Computed values

- monoclinic C24H10N2Na2O18Zn4 (space group C2/m): r2SCAN+rVV10 electron mass (at 14° from the normal to the bc plane) 7.4 m_e, electron mass (at 14° from c) 29 m_e
- monoclinic C11H11Br2N2Sb (space group P2_1/m): r2SCAN+rVV10 electron mass (along b) 0.94 m_e, electron mass (at 3° from the normal to the ab plane) 5.2 m_e, electron mass (at 3° from a) 16 m_e
- C8H7O2RbTe (space group P21/c): r2SCAN+rVV10 electron mass (at 3° from a) 4.0 m_e, electron mass (along b) 8.1 m_e, electron mass (at 3° from the normal to the ab plane) 25 m_e
- orthorhombic VCa2O4Cl (space group Pbcm): r2SCAN electron mass (along b) 3.8 m_e, electron mass (along c) 8.5 m_e, electron mass (along a) 22 m_e
- GaSnIrS2 (space group Cm): r2SCAN electron mass (at 4° from the normal to the ab plane) 1.5 m_e, electron mass (across that direction) 0.24 m_e
- hexagonal Nd3NaGeS7 (space group P6_3): r2SCAN electron mass (in the ab plane) 1.3 m_e, electron mass (along c) 0.60 m_e
- α-niobium(IV) oxide (space group I4_1/a): r2SCAN electron mass (in the ab plane) 2.5 m_e, electron mass (along c) 4.9 m_e; vs experiment: electron mass = 13 m_e
- trigonal TbSmGeCl2 (space group P3m1): r2SCAN+rVV10 electron mass (in the ab plane) 0.21 m_e, electron mass (along c) 0.88 m_e
- hexagonal sodium barium iridium oxide NaBa3Ir2O9 (space group P6_3/mmc): r2SCAN electron mass (in the ab plane) 7.4 m_e, electron mass (along c) 47 m_e
- RbNaCdSe2 (space group P3m1): r2SCAN+rVV10 electron mass (in the ab plane) 0.17 m_e, electron mass (along c) 0.29 m_e
- monoclinic yttrium beryllium fluoride YBeF5 (space group C2/c): r2SCAN electron mass (at 13° from the normal to the ab plane) 0.64 m_e, electron mass (across that direction) 0.65 m_e
- triclinic C12H19N5O2 (space group P-1): r2SCAN+rVV10 electron mass (at 7° from [10−1]) 3.4 m_e, electron mass (at 6° from [101]) 4.9 m_e
- orthorhombic Na2B2S5 (space group Pnma): r2SCAN electron mass (along c) 0.81 m_e, electron mass (along a) 5.0 m_e, electron mass (along b) 14 m_e
- KEuMo2O8 (space group P-1): r2SCAN electron mass (along a) 18 m_e
- triclinic Gd2Te4SO14 (space group P-1): r2SCAN electron mass (at 2° from [01−1]) 1.2 m_e, electron mass (at 14° from [111]) 3.4 m_e, electron mass (at 28° from [1−1−1]) 9.0 m_e
- orthorhombic calcium iridium oxide Ca2IrO4 (space group Pbca): r2SCAN electron mass (along a) 7.4 m_e, electron mass (along b) 8.9 m_e, electron mass (along c) 22 m_e